HSE run on HfZrNi4 (F-43m) finished: DOS near EF (about ±0.2 eV) = 0.438 states/eV per atom